Computed values

tetragonal TlYV2O8 (space group I-4m2) by r2SCAN -> unit cell volume (24 atoms) 316.8 Å³
hexagonal Hf5Zr (space group P-62m) by r2SCAN -> unit cell volume (6 atoms) 135.3 Å³, volume per atom 22.55 Å³
Na3InAl2F12 (space group C2) by r2SCAN -> unit cell volume (Z = 2) 508.0 Å³
C15 LaRh2 (space group Fd-3m) by PBE -> unit cell volume (Z = 8) 456.2 Å³, volume per atom 19.01 Å³
cubic V6FeSn (space group Pm-3) by r2SCAN -> unit cell volume 111.2 Å³, number of formula units Z 1
monoclinic Au7In2SnBi2 (space group C2/m) by r2SCAN -> unit cell volume (24 atoms) 556.8 Å³
rhombohedral BeZn4S3Se2 (space group R3m) by r2SCAN -> unit cell volume (hexagonal axes) 593.8 Å³, number of atoms in the cell 30, volume per atom 19.79 Å³
YTi3Sb4 (space group Fmmm) by r2SCAN+rVV10 -> unit cell volume 1379 Å³, number of formula units Z 8
rhombohedral Nb5S8F2 (space group R3m) by r2SCAN+rVV10 -> unit cell volume (hexagonal axes, 90 atoms) 1789 Å³
W2MnTe4Se2 (space group P3m1) by rVV10 (remark: not the ground state) -> unit cell volume 229.2 Å³, number of atoms in the cell 9
monoclinic BaGeSe3 (space group P21/c) by r2SCAN+rVV10 -> unit cell volume (40 atoms) 1186 Å³
h-BN-type ZnO by r2SCAN -> unit cell volume (Z = 2) 45.40 Å³